Calculated properties

According to r2SCAN+rVV10, CaHBr (space group P4/nmm) has an entropy of lattice vibrations at 50 K of 9.0 J/(mol K), an entropy of lattice vibrations at 100 K of 27.9 J/(mol K), an entropy of lattice vibrations at 200 K of 56.7 J/(mol K), an entropy of lattice vibrations at 298 K of 76.5 J/(mol K), an entropy of lattice vibrations at 600 K of 118.5 J/(mol K) and an entropy of lattice vibrations at 1000 K of 153.6 J/(mol K).
At the r2SCAN, harmonic, at constant volume level, hexagonal Pd5Ca (space group P6/mmm, no. 191) shows a lattice specific heat at 298 K in the harmonic approximation (r2SCAN) of 143.4 J/(mol K).
According to PBEsol+DMFT, orthorhombic PtPd2ReO6 (space group Cmmm, no. 65) has a γ of 47.86 mJ/(mol K²).
According to r2SCAN+rVV10, Ba12FeSi3S20 (space group Pm) has a molar heat capacity at constant volume at 50 K of 306 J/(mol K), a molar heat capacity at constant volume at 100 K of 565 J/(mol K), a molar heat capacity at constant volume at 200 K of 752 J/(mol K), a molar heat capacity at constant volume at 298 K of 821 J/(mol K), a molar heat capacity at constant volume at 600 K of 875 J/(mol K) and a molar heat capacity at constant volume at 1000 K of 889 J/(mol K).
At the harmonic phonons (r2SCAN, with PBEsol+U's Born charges) level, trigonal Li18ZnNi3Mn4C8O24F18 (space group P3, no. 143) shows a r2SCAN vibrational entropy at 298 K of 1231 J/(mol K), a lattice specific heat at 298 K in the harmonic approximation (r2SCAN) of 1322 J/(mol K), a maximum Γ-point phonon frequency ω_max (r²SCAN, no non-analytic term correction) of 1418 cm⁻¹, a max. imag. phonon freq. (r2SCAN, listed as negative, 0 if none) of 0 cm⁻¹, a r2SCAN wavenumber of the lowest Γ-point optical phonon (negative when imaginary) of 31 cm⁻¹ and a r2SCAN phonon frequency averaged over all modes of 461 cm⁻¹.
According to r2SCAN+U, FeTiTaO6 (space group P42nm) has a molar heat capacity at constant volume at 50 K of 20.7 J/(mol K), a molar heat capacity at constant volume at 100 K of 62.1 J/(mol K), a molar heat capacity at constant volume at 200 K of 131.4 J/(mol K), a molar heat capacity at constant volume at 298 K of 169.2 J/(mol K), a molar heat capacity at constant volume at 600 K of 207.0 J/(mol K) and a molar heat capacity at constant volume at 1000 K of 217.8 J/(mol K).
According to r2SCAN meta-GGA, orthorhombic In3Ag2La (space group Immm, no. 71) has a hull distance of 55 meV per atom, an E_coh of 3.15 eV per atom, a DOS at E_F of 0.43 per eV per atom, a γ_bare of 6.06 mJ/(mol K²) and a crystallographic density D_x of 7.92 g/cm³.
At the PBEsol+DMFT level, hexagonal RuCaAs (space group P-6m2, no. 187) shows a γ of 6.627 mJ/(mol K²).
According to r2SCAN meta-GGA, orthorhombic CoCrZr (space group Amm2, no. 38) has a hull distance of 182 meV per atom, an E_coh of 4.66 eV per atom, a DOS at E_F of 0.84 per eV per atom, a γ_bare of 5.94 mJ/(mol K²) and a crystallographic density D_x of 7.49 g/cm³.
At the r2SCAN meta-GGA level, orthorhombic NaH2PO4·2H2O (space group P2_12_12_1, no. 19) shows a molar heat capacity at constant volume at 50 K of 35 J/(mol K), a molar heat capacity at constant volume at 100 K of 83 J/(mol K), a molar heat capacity at constant volume at 200 K of 140 J/(mol K), a molar heat capacity at constant volume at 298 K of 179 J/(mol K), a molar heat capacity at constant volume at 600 K of 246 J/(mol K) and a molar heat capacity at constant volume at 1000 K of 286 J/(mol K).
At the r2SCAN meta-GGA level, orthorhombic Rh4NiV5 (space group Pmmm, no. 47) shows a hull distance of 48 meV per atom, an E_coh of 5.33 eV per atom, a DOS at E_F of 0.85 per eV per atom, a γ_bare of 20.1 mJ/(mol K²) and a crystallographic density D_x of 9.13 g/cm³.
At the PBEsol+DMFT level, Zr5NbPt2 (space group P-4m2) shows a γ of 18.048 mJ/(mol K²).